{"compound": "V4Nb3", "space_group": "R-3m", "method": "SG4", "unit cell volume (hexagonal axes, 21 atoms) [Å³]": 315.4}
{"compound": "Sr2TlAsI2", "space_group": "P-6m2", "method": "DFT-r2SCAN", "unit cell volume (Z = 1) [Å³]": 229.9}
{"compound": "Ti2W2AlC3", "space_group": "P-6m2", "method": "DFT-r2SCAN", "unit cell volume (16 atoms) [Å³]": 185.3}
{"compound": "ZrTa5", "space_group": "P2/m", "method": "EAM (force field)", "unit cell volume [Å³]": 112.1, "number of atoms in the cell": 6}
{"compound": "CoPd", "space_group": "R-3m", "method": "MEAM (force field)", "unit cell volume (hexagonal axes, Z = 3) [Å³]": 78.95}
{"compound": "VPdGa", "space_group": "P-62m", "method": "BEEF-vdW", "remark": "doubtful", "unit cell volume (9 atoms) [Å³]": 132.8}
{"compound": "In4BiSb3", "space_group": "P-43m", "method": "MACE-MPA-0 (machine-learned potential)", "unit cell volume (8 atoms) [Å³]": 295.1}
{"compound": "CuGaSeS", "space_group": "Cc", "method": "DFT-r2SCAN", "unit cell volume (Z = 4) [Å³]": 322.4}
{"compound": "Ta2Nb4Mo3W3", "space_group": "I4/mmm", "method": "DFT-r2SCAN", "unit cell volume (24 atoms) [Å³]": 401.4}
{"compound": "VMnGaC", "space_group": "P-3m1", "method": "DFT-r2SCAN", "unit cell volume [Å³]": 92.40, "number of atoms in the cell": 8}
{"compound": "KCoO2", "space_group": "Pna21", "method": "r2SCAN+U", "unit cell volume (Z = 4) [Å³]": 243.8}
{"compound": "bcc Fe", "space_group": "Im-3m", "method": "DFT-PBEsol", "unit cell volume [Å³]": 21.81, "number of atoms in the cell": 2}
{"compound": "ScBiO4", "space_group": "Cmmm", "method": "DFT (LDA)", "unit cell volume [Å³]": 150.0, "number of atoms in the cell": 12}
{"compound": "Pb2GaNbO6", "space_group": "R3", "method": "DFT-r2SCAN", "unit cell volume (hexagonal axes, 30 atoms) [Å³]": 380.4}
{"compound": "NaSb", "space_group": "P21/c", "method": "PET-MAD-S 1.6+D3(BJ) (machine-learned potential)", "unit cell volume [Å³]": 454.8, "number of formula units Z": 8, "volume per atom [Å³]": 28.42}
{"compound": "V2CoNiSi2", "space_group": "R-3m", "method": "DFT-r2SCAN", "unit cell volume (hexagonal axes) [Å³]": 243.8, "number of formula units Z": 3}